DFT results

crystal & space group & system & functional & remark & result \\
\hline
Ba6Y2W3O18 & R-3m & at 300 K & r²SCAN & - & phonon thermal conductivity in the a direction inside one 100 nm grain 1.9 W/(m K); lattice thermal conductivity κ$_L$ of an individual 100 nm crystallite along the b axis 1.9 W/(m K); κ$_L$ ∥ c (within one 100 nm grain) 1.2 W/(m K) \\
K$_2$TiO$_3$ & Cmcm & at 300 K & r²SCAN & - & 3rd-order/2nd-order force ratio in percent for thermal displacements with classical statistics 17; % of heat-carrying phonon scattering from 4ph processes 23; coherence contribution to lattice thermal conductivity in percent 17 \\
Y2PdGe6 & Amm2 & - & r²SCAN & - & ΔH$_f$ -0.53 eV/atom \\
In$_2$TeCl & Pmmn & - & r²SCAN+rVV10 & - & calculated band gap 0.00 eV \\
Li$_2$NiO$_2$ & Immm & - & r²SCAN+U & - & ΔH$_f$ -1.66 eV/atom \\
SrFe$_2$P$_4$ & I4/mmm & - & r²SCAN & - & V/N 16.6 Å3/atom \\
Hf$_2$BSe & R$\bar{3}$m & - & r²SCAN & - & elastic stiffness C11 283 GPa; elastic stiffness C12 67.1 GPa; elastic stiffness C13 75.5 GPa; elastic stiffness C33 265 GPa; elastic stiffness C44 105 GPa; elastic stiffness C14 22.1 GPa \\
MgNbPt2 & P4/mmm & - & HISS & - & N(E) within ~0.2 eV of E$_F$ 0.248 states/eV per atom; average Fermi velocity 8.368 10⁵ m/s \\
SbO(AsO$_4$) & P2$_1$2$_1$2$_1$ & p-type carriers & r²SCAN + spin-orbit coupling & The holes are so heavy that they may hop rather than move in bands, which the calculation assumes & max. power factor/τ (T = 300 K) 10 ×10¹⁰ W/(m K² s); max. power factor/τ (T = 600 K) 12 ×10¹⁰ W/(m K² s); max. power factor/τ (T = 900 K) 12 ×10¹⁰ W/(m K² s) \\
Li$_6$PdZn$_2$ & R$\bar{3}$m & - & derived from VASP (r²SCAN) and from the RPA on formation and cohesion (on r²SCAN's orbitals) & - & abs(ΔE$_f$(RPA) − ΔE$_f$(DFT)) 0.022 eV/atom \\
Mg$_4$MoPt$_{15}$ & P4/mmm & - & r²SCAN & - & number of electrons in occupied 4d states per Mo atom 5.1; DOS-weighted average of E − E$_F$ over occupied Mo 4d states -3.58 eV; number of electrons in occupied 5d states per Pt atom 9.0; DOS-weighted average of E − E$_F$ over occupied Pt 5d states -3.47 eV \\
LiYSe$_2$ & I4$_1$/amd & on the lattice of LiYS2 & HSE & without LO-TO splitting & highest-frequency Γ mode without LO–TO splitting 259 cm⁻¹ \\
RbFeSe$_2$ & C2/c & - & r²SCAN+rVV10 & - & hole effective mass at 13° from the c axis 0.63 m_0; b-axis hole effective mass 1.0 m_0; hole effective mass at 13 degrees from the direction perpendicular to the bc plane 4.7 m_0 \\
Ba$_2$RhIrN$_2$ & Pmmm & Mössbauer hyperfine parameters of 193Ir & r²SCAN & - & Ir Mössbauer shift δ (w.r.t. Ir metal) 1.95 mm/s \\
CF on GaS & - & - & r²SCAN+rVV10 & - & areal binding energy 13.3 meV/Å²; interfacial distance 3.00 Å \\
BiGaO$_3$ & R3c & - & HSE & - & calculated direct gap E$_g$^dir 4.47 eV; calculated band gap with SOC 3.87 eV; calculated direct gap E$_g$,dir with spin-orbit coupling included 4.04 eV \\